Calculated properties

formula  symmetry  functional  result
TaAgAu4  P4/mmm  DFT-r2SCAN  states at Fermi level with spin-orbit coupling 0.43 per eV per atom
V$_2$Co$_3$Pt$_3$  Pmmm  DFT-r2SCAN  states at Fermi level with spin-orbit coupling 0.70 per eV per atom; cohesive energy with spin-orbit coupling 5.16 eV/atom
Ca$_2$Co$_2$Rh$_2$IrB$_4$  Fmmm  DFT-r2SCAN  states at Fermi level with spin-orbit coupling 0.41 per eV per atom; cohesive energy with spin-orbit coupling 5.54 eV/atom
Ba2Pt4Ge3Sb  P-4m2  DFT-r2SCAN  states at Fermi level with spin-orbit coupling 0.52 per eV per atom
W$_2$As$_3$  C2/m  DFT-r2SCAN  states at Fermi level with spin-orbit coupling 0.34 per eV per atom
lanthanum platinum chloride (La7PtCl12)  R-3  r2SCAN+rVV10  states at Fermi level with spin-orbit coupling 0.29 per eV per atom; cohesive energy with spin-orbit coupling 4.87 eV/atom
Ta$_6$C$_5$  C2/m  DFT-r2SCAN  states at Fermi level with spin-orbit coupling 0.30 per eV per atom; cohesive energy with spin-orbit coupling 8.27 eV/atom
Sc$_3$TaPd$_{12}$  P4/mmm  DFT-r2SCAN  states at Fermi level with spin-orbit coupling 0.27 per eV per atom